Be2HgSe3 (Cc) by PET-OMAD-S+D3(BJ) (machine-learned potential) => formation energy -0.5 eV per atom
BaMgF4 (Cmcm), (001) surface, ending in half a plane of F over BaMgF, from the bulk band edges by r²SCAN => surface ionization energy 8.7 eV
In3BN3P (P3m1, #156), +2% biaxial strain in the (11-20) plane by PBEsol => lowest optical phonon at the zone centre (negative if imaginary) 58.95 cm⁻¹
strontium tin sulfide Sr2SnS4 (Ama2, #40) by r²SCAN+rVV10 and r²SCAN => electron Frohlich coupling 1.81, electron polaron binding 52 meV, electron polaron mass 0.67 m_e, mean longitudinal polar phonon 28 meV